We ran r2SCAN on AlSn₂TaO₈ in P2 and found that its total spin moment is 0.00 μB per formula unit. When Ca₂AgBiS₄ in P2₁/m is calculated with r2SCAN, the net moment per formula unit is 0.00 μB. We ran r2SCAN on Mn₈CoNi₉Al₁₈ in C2/m and found that its total spin moment is 21.60 μB per formula unit. We ran r2SCAN on TaCoIrNi in Pmmm and found that its total spin moment per formula unit is 0.88 μB. When Ni₃Co₄Al in P4/mmm is calculated with SOGGA (remark: another spin order may be lower), the total spin moment is 7.7 μB per formula unit. When Ag₂CdGeSe₄ in I4̄ is calculated with HSE06, the net magnetic moment is 0.00 μB/formula unit. When Cu2CdSiTe2S2 in Fmm2 is calculated with r2SCAN+rVV10, the net magnetic moment is 0.00 μB/formula unit. When MgRh₂H₂ in I4/mmm is calculated with r2SCAN, the total spin moment per formula unit is 0.00 μB. When Al2Ti2SiO9 in C2/c is calculated with r2SCAN, the net magnetic moment is 0.00 μB/formula unit. When Ca₅PdSn₂ in Fmmm is calculated with r2SCAN, the net magnetic moment is 0.60 μB per formula unit. We ran r2SCAN on half-Heusler MgCuBi and found that its total spin moment per formula unit is 0.00 μB. When Ba₈Sr₈Ca₈Mo₈O₄₇S in Imm2 is calculated with r2SCAN, the total spin moment is 0.00 μB/formula unit. When Cu2CdO3 in Pmmn is calculated with r2SCAN, the magnetic moment is 0.00 μB per formula unit. When NaGdTe₂ in R3̄m is calculated with r2SCAN+rVV10, the net moment per formula unit is 0.00 μB. When V₅Fe₄Ru in P4/mmm is calculated with r2SCAN, the net moment is 2.85 μB/formula unit. When AgScMoO₅ in Cccm is calculated with r2SCAN, the net moment is 0.00 μB/formula unit. When KUF6 in R-3 is calculated with HSE06 (remark: another spin order may be lower), the magnetic moment is 1.00 μB per formula unit. When Ti₈P₁₅ in Pm is calculated with r2SCAN, the net magnetic moment is 0.00 μB per formula unit. When K₂Fe₂Cr₃O₉ in P2 is calculated with r2SCAN+U, the magnetic moment is 0.00 μB/formula unit. We ran r2SCAN+U on pyrochlore Lu₂V₂O₇ and found that its total magnetic moment is 2.00 μB per formula unit. We ran PBEsol+U+SOC on VInSbF₆ in P3 and found that its net moment per formula unit is 3.00 μB. When Cs₂NaI in Fm3̄m is calculated with r2SCAN+rVV10, the total spin moment is 0.00 μB/formula unit. When Ni₂CoGa in F4̄3m is calculated with WC (remark: another spin order may be lower), the net moment is 1.69 μB/formula unit. We ran r2SCAN+rVV10 on NaRuBr₃ in R3̄ and found that its net moment is 0.00 μB/formula unit.